Simulation summary

BaCuZn2Ga [Imm2] | DFT-PBEsol | D(E) averaged from about 0.2 eV below to about 0.2 eV above EF: 0.507 states/eV per atom | Voigt–Reuss–Hill shear modulus: 10.92 GPa | aggregate Young's modulus Y (VRH): 30.75 GPa | Drude ħω_p (rms average over x, y and z): 4.301 eV | ρ0λ averaged over transport directions: 17.34 10⁻¹⁶ Ω m² | VRH Poisson's ratio: 0.407
CaCdSnP2 [R-3m] | DFT-r2SCAN | crystal density: 4.69 g/cm³ | cohesive energy (E_coh): 3.28 eV/atom
LaSbO [I4/mmm] | DFT-r2SCAN | unscreened Drude plasma energy: 5.43 eV | smallest principal Drude plasma energy ħω_p: 0.82 eV | lowest plasmon frequency: 13.41 eV | plasmonic quality factor −ε1/ε2 at 633 nm: 1.6 | total solar absorptance of an opaque surface: 42 %
orthorhombic Ir2InB [Imm2, orthorhombic] | DFT-r2SCAN | Ir–B nearest-neighbor distance: 2.15 angstrom | Ir–In nearest-neighbor distance: 2.80 angstrom
tetragonal Y5SnSe4 [I4/m, tetragonal] | r²SCAN+rVV10 | free-carrier plasma frequency: 4.43 eV | root-mean-square Fermi velocity: 7.13 ×10⁵ m/s | product of electrical resistivity ρ and carrier mean free path λ: 18.8 ×10⁻¹⁶ Ω m² | plasma frequency along the direction where it is lowest: 4.22 eV | maximum plasma frequency: 4.83 eV | product of bulk resistivity and mean free path (ρ0λ) along the optimal axis: 15.7 ×10⁻¹⁶ Ω m²
cubic MnSnF6 [Fm-3m, cubic] | r²SCAN+U | TMF: 14 K | Weiss temperature: -43 K | width of the magnon spectrum: 3.0 meV | maximum spin wave speed c_max: 1.8 km s⁻¹
monoclinic RbLiMnCl4 [P21/m, monoclinic] | r²SCAN+U+rVV10 | effective electron mass in the b direction: 2.8 m_0 | effective electron mass in the a direction: 7.3 m_0
trigonal NaLi2CoH6 [P-3m1, trigonal] | r²SCAN+SOC | energy separation of the spin-split valence bands: 0.00 meV | k-linear spin-splitting coefficient of the valence band: 0.00 eV Å | conduction-band spin splitting Δc: 0.00 meV | spin-splitting parameter α of the conduction band: 0.00 eV Å
monoclinic Tl2GdP2S7 [C2/m, monoclinic] | r²SCAN+rVV10 | electric field gradient Vzz at Gd: -14.3 ×10²¹ V/m² | η of the EFG at Gd: 0.38 | magnitude of e²qQ/h at the Gd site: 440 MHz | highest NQR transition frequency for Gd: 225 MHz
orthorhombic CuScSnTe2Se [Cmcm, orthorhombic] | DFT-r2SCAN | band-gap shift per unit pressure: -23.6 meV/GPa | calculated band-gap deformation potential dE_g/d ln V: 1.25 eV | calculated slope of the minimum direct gap vs. ln(V/V0): 0.85 eV | bulk modulus B: 53.0 GPa
tetragonal Mn2FePd5 [I4/mmm, tetragonal] | DFT-r2SCAN | avg. Bader vol. (Mn): 11.0 Å³ | avg. Bader vol. (Fe): 12.0 Å³ | avg. Bader vol. (Pd): 16.6 Å³
Cs2KCrBr6 [Fm-3m] | r²SCAN+U+rVV10 shifted to the HSE06 gap | direct absorption edge (α = 10 μm⁻¹): 3.69 eV | α_direct at λ = 589 nm: 0.00 per μm | ideal PCE at 0.5 μm absorber thickness (direct transitions only): 1.4 %
tetragonal copper zinc silicon selenide [I-42m, tetragonal], 600 K | DFT-r2SCAN | κ_lat: 2.5 W m-1 K-1 | κ_lat without phonon-isotope scattering: 2.5 W m-1 K-1 | κL at 100 nm grain size: 1.5 W m-1 K-1 | thermal diffusivity of the lattice: 1.3 mm²/s | constant-volume volumetric heat capacity ρc_v: 1.92 MJ/(m³ K) | anharmonic linewidth/frequency (heat-capacity-weighted, %): 5.2
cubic Sc2O3 [Ia-3], Al on Sc's site next to interstitial H | DFT-r2SCAN | metastable transition level ε(+/0) measured from the VBM: 4.53 eV
orthorhombic AgPS3 [Immm, orthorhombic] | DFT-r2SCAN | photon energy at which the absorption coefficient reaches 10 μm⁻¹: 3.022 eV | reflectance R at λ = 589 nm: 19.73 % | n at 589 nm: 2.590 | extinction coefficient at 589 nm: 0.135 | n at 193 nm: 2.355 | extinction coefficient at 193 nm: 1.122
hexagonal LaZn3As3 [P63/m, hexagonal] | r²SCAN+rVV10 | n-type DOS effective mass: 1.7 m_0 | CB effective density of states at 300 K: 5.8e+19 cm⁻³ | energy separation between the two lowest conduction bands: 0.04 eV | hole effective mass mp*: 0.27 m_0 | effective hole mass for density of states calculations: 0.33 m_0 | valence-band effective DOS at 300 K: 4.8e+18 cm⁻³